[r2SCAN] orthorhombic SrCu5Al7 (space group Imm2): electrons outside the atoms per formula unit = 0.11
[LDA] InGa4P2As3 (space group Imm2): electron effective mass = 0.03 electron masses
[r²SCAN+U shifted to the HSE06 gap] K2Fe(CO3)2 (space group C2/m): refractive index at 589 nm (perpendicular to the ab plane) = 1.56, refractive index at 589 nm (along a) = 1.75, refractive index at 589 nm (along b) = 1.75
[HSE06] monoclinic C4H14Cl4CuN2 (space group P21/c): calculated least direct gap = 3.33 eV
[r2SCAN] Hf5BN4 (space group I4/m): highest phonon frequency = 688 cm-1, mean phonon frequency = 329 cm-1, Debye temperature of the mean phonon frequency = 630 K, widest phonon gap = 233 cm-1, zero point energy = 61.1 meV/atom, isochoric specific heat at 298 K = 0.204 J/(g K)
[r2SCAN] hexagonal Zr6MnGe2(10-10) slab (space group P-62m), top layer Zr, then Ge: outer atoms move out from slab middle (Zr) = -0.25 Å
[HSE06] cubic strontium hexafluorogermanate (space group Fm-3m): calculated band gap = 8.68 eV
[SevenNet-l3i5 (machine-learned potential)] cubic BaCoZn3 (space group Pm-3m): lowest optical phonon at the zone centre (negative if imaginary) = -50.68 cm⁻¹
[r2SCAN] rhombohedral Na2AuZn3 (space group R-3m): mean interband ε2 from 800 to 2500 nm = 39
[r²SCAN+rVV10] I41/amd Sn (101) on top of P4/mbm Nb3Si2 (100), lattice match 2: work of separation = 2.69 J/m², shortest distance across = 2.72 Å, contact potential = 0.678 eV
[r²SCAN+rVV10] monoclinic Y3AsTe2 (space group C2/m): formation energy = -1.71 eV per atom
[r²SCAN+rVV10 with HSE06 band edges] P6/mmm Li3N (10-10) on top of Fm-3m Li2S (110), lattice match 2: valence offset (film less substrate) = 2.08 eV, conduction offset (film less substrate) = -0.242 eV
[r2SCAN] half-Heusler YAuPb: electrons per atom (filled shells, Pb 6p) = 3.1, band centre from the Fermi level (filled shells, Pb 6p) = -2.66 eV
[r2SCAN] monoclinic MnTi2S4 (space group C2/m): log moment slope with log volume = 0.85, hydrostatic bulk modulus = 69.7 GPa
[r2SCAN] rhombohedral CaAg6F8 (space group R-3): electron mass (in the ab plane) = 0.51 m_e, electron mass (along c) = 0.62 m_e
[r2SCAN] spinel magnesium gallium oxide: mean on site force constant (Mg) = 206 N/m, mean on site force constant (Ga) = 291 N/m, mean on site force constant (O) = 232 N/m
[r²SCAN+rVV10 with HSE06 band edges] Fm-3m KBr (100) on top of P-3m1 MgBr2 (0001): valence offset (film less substrate) = 1.43 eV, conduction offset (film less substrate) = 1.49 eV
[r2SCAN] Zn3GeTe2F6 (space group C2): highest polar longitudinal frequency = 663 cm-1
[r²SCAN+rVV10] triclinic YPSe2S2 (space group P-1), T = 600 K: lattice thermal conductivity (a) = 1.5 W/(m K), lattice thermal conductivity (b) = 1.2 W/(m K), lattice thermal conductivity (c) = 0.49 W/(m K)
[r²SCAN with HSE06 band edges] cubic magnesium thioindate (space group Fd-3m), native sulfur interstitial (remark: further charges may be stable): transition level above valence band (+4/+2) = 0.47 eV, transition level below conduction band (+4/+2) = 2.28 eV, transition level above valence band (+2/+1) = 0.56 eV, transition level below conduction band (+2/+1) = 2.19 eV, transition level above valence band (+1/0) = 1.00 eV, transition level below conduction band (+1/0) = 1.75 eV
[r²SCAN with HSE06 band edges] rhombohedral ScWN3 (space group R3c), manganese atom occupying a scandium lattice site: transition level above valence band (+1/-1) = 1.66 eV, transition level below conduction band (+1/-1) = 0.78 eV
[r2SCAN] monoclinic Ca3Ge2Si2 (space group C2/m): formation energy = -0.58 eV per atom
[r²SCAN+rVV10] BaPtBr4 (space group I-4m2): field gradient Vzz (Ba) = -3.15 ×10²¹ V/m², field gradient's asymmetry (Ba) = 0.00, quadrupole coupling size (Ba) = 17.9 MHz, highest NQR line (Ba) = 8.97 MHz, field gradient Vzz (Br) = 40.4 ×10²¹ V/m², field gradient's asymmetry (Br) = 0.45
[r²SCAN+U] tetragonal GaCrNbO6 (space group P42nm): volume = 10.4 Å³ per atom